Calculated properties

Crystal  Symmetry  Method  Result
HfIrPd2  P4/mmm  DFT-r2SCAN  L* 79; a* value 1; yellowness (b*) -6; chroma (C*_ab) 6
orthorhombic SrSO3  Pnma  DFT-r2SCAN  volume per atom 14.1 Å^3/atom